LaInH6 (R-3m) by vdW-DF3-opt1 => wavenumber of the lowest-lying optical phonon at the Brillouin zone centre (negative if imaginary) 103.5 1/cm
Ga4AlP4As (Imm2) by GFN1-xTB (tight binding) => wavenumber of the lowest-lying optical phonon at the Brillouin zone centre (negative if imaginary) 59.88 1/cm
MgInZr8Cu2 (I4/mmm) by MACE-MPA-0 (machine-learned potential) => wavenumber of the lowest-lying optical phonon at the Brillouin zone centre (negative if imaginary) 56.95 1/cm
MnAu5 (P-62m), P = 3 GPa by DFT-PBEsol => wavenumber of the lowest-lying optical phonon at the Brillouin zone centre (negative if imaginary) 56.08 1/cm
WO3 (P21/c), +2.4% shear strain between [001] and [010] by PET-OMat-S (machine-learned potential) (remark: doubtful) => wavenumber of the lowest-lying optical phonon at the Brillouin zone centre (negative if imaginary) -41.54 1/cm
BaHgPH (P4/nmm) by DFT (r2SCAN) => wavenumber of the lowest-lying optical phonon at the Brillouin zone centre (negative if imaginary) 34.24 1/cm
TaVC2 (Pmmn) by DFT-PBEsol => wavenumber of the lowest-lying optical phonon at the Brillouin zone centre (negative if imaginary) 122.6 1/cm
BaYAgS3 (Cmcm) by DFT (LDA) => wavenumber of the lowest-lying optical phonon at the Brillouin zone centre (negative if imaginary) 57.97 1/cm
HgSnSTe (C2/m), on the lattice of PbSnSTe by DFT-PBEsol => wavenumber of the lowest-lying optical phonon at the Brillouin zone centre (negative if imaginary) -56.34 1/cm
AlB2 (P6/mmm), -0.5% uniaxial strain along [0001] by DFT-PBEsol => wavenumber of the lowest-lying optical phonon at the Brillouin zone centre (negative if imaginary) 306.4 1/cm
MgHgS2 (R-3m), P = 6 GPa by DFT-PBEsol => wavenumber of the lowest-lying optical phonon at the Brillouin zone centre (negative if imaginary) 73.56 1/cm
Ta2NbW5 (P-4m2) by DFT-PBEsol => wavenumber of the lowest-lying optical phonon at the Brillouin zone centre (negative if imaginary) 120.8 1/cm, ab-plane electron-phonon resistivity at 300 K 4.273 μΩ·cm, phonon-limited electrical resistivity ρ_c at 300 K 4.312 μΩ·cm, EPC constant λ 0.208, electronic mean free path ℓ at 300 K 20.52 nm